When TiCoSi (P-62m) is calculated with PBEsol+DMFT, the electronic heat capacity coefficient γ is 7.473 mJ/(mol K²).
When CoNi₇ (P-6m2) is calculated with PBEsol+DMFT, the electronic heat capacity coefficient γ is 176.24 mJ/(mol K²).
We ran PBEsol+DMFT on the (001) surface of NiPt (I41/amd) (9.5 Å film) and found that its electronic heat capacity coefficient γ is 16.990 mJ/(mol K²).
We ran PBEsol+DMFT on Ni₂Se₃ (R-3) and found that its electronic heat capacity coefficient γ is 9.210 mJ/(mol K²).
We ran PBEsol+DMFT on a slab model of the (10-10) surface of Sc₂Co₃Al (thickness ≈ 9 Å, indices referred to the ordered cell) and found that its electronic heat capacity coefficient γ is 23.478 mJ/(mol K²).
We ran PBEsol+DMFT on Nb₂GaC MAX phase and found that its electronic heat capacity coefficient γ is 4.584 mJ/(mol K²).
When YNi2SiAs (Fmm2) is calculated with PBEsol+DMFT, the electronic heat capacity coefficient γ is 5.660 mJ/(mol K²).
When Ni₂As (P4/nmm) (lattice parameters set to Cu₂As values) is calculated with PBEsol+DMFT, the electronic heat capacity coefficient γ is 11.640 mJ/(mol K²).
We ran PBEsol+DMFT on TiIrGe (P-6m2) and found that its electronic heat capacity coefficient γ is 5.433 mJ/(mol K²).
We ran PBEsol+DMFT on V₂AlC MAX phase (P6₃/mmc) and found that its electronic heat capacity coefficient γ is 7.204 mJ/(mol K²). Experimentally, it has a Sommerfeld coefficient of 9.08 mJ/(mol K²) (MAX phase, low-temperature heat capacity).
When V2Ru3Zn (P4/mmm) is calculated with PBEsol+DMFT, the electronic heat capacity coefficient γ is 12.408 mJ/(mol K²).
We ran PBEsol+DMFT on Ta₂NbW₂Si₄ (C2/m) and found that its electronic heat capacity coefficient γ is 10.152 mJ/(mol K²).
When Y₂CoMnCSi₂ (Cm) is calculated with PBEsol+DMFT, the electronic heat capacity coefficient γ is 7.917 mJ/(mol K²).
We ran PBEsol+DMFT on Hf3NiN (Cmcm) and found that its electronic heat capacity coefficient γ is 5.055 mJ/(mol K²).
When RuPt₄ (I4/m) is calculated with PBEsol+DMFT, the electronic heat capacity coefficient γ is 20.445 mJ/(mol K²).
When WC-type VN (P-6m2) is calculated with PBEsol+DMFT, the electronic heat capacity coefficient γ is 0.518 mJ/(mol K²). In the lab, VN (B1, Fm-3m) shows a Sommerfeld coefficient of 8.6 mJ/(mol K²) (low-temperature specific heat).
When TiTaWGa (F-43m) is calculated with PBEsol+DMFT, the electronic heat capacity coefficient γ is 1.096 mJ/(mol K²).
When Be₅Ti (P6/mmm) (lattice parameters set to Be₅Zr values) is calculated with PBEsol+DMFT, the electronic heat capacity coefficient γ is 6.876 mJ/(mol K²).
When NbTaAl (Imma) is calculated with PBEsol+DMFT, the electronic heat capacity coefficient γ is 5.646 mJ/(mol K²).
When CoPt3 (R-3m) is calculated with PBEsol+DMFT, the electronic heat capacity coefficient γ is 65.60 mJ/(mol K²).
When MnSi2 (P6222) is calculated with PBEsol+DMFT, the electronic heat capacity coefficient γ is 12.816 mJ/(mol K²).
When Hf₂NbSb (P4/mmm) is calculated with PBEsol+DMFT, the electronic heat capacity coefficient γ is 5.948 mJ/(mol K²).
When Co₂Pt₃Ni₂ (R3m) is calculated with PBEsol+DMFT, the electronic heat capacity coefficient γ is 132.16 mJ/(mol K²).
When Pt₇Ni₂ (P-31m) (at p = 2.5 GPa) is calculated with PBEsol+DMFT, the electronic heat capacity coefficient γ is 59.481 mJ/(mol K²).